crystal & space group & method & result \\
\hline
Au6Zn8Ga & R-3 & r2SCAN & density of states at the Fermi energy 0.26 per eV per atom \\
Ti2CrIr2AgAl2 & P-4m2 & r2SCAN with spin–orbit coupling & Ag orbital moment for magnetization along the a axis 0.004 Bohr magnetons \\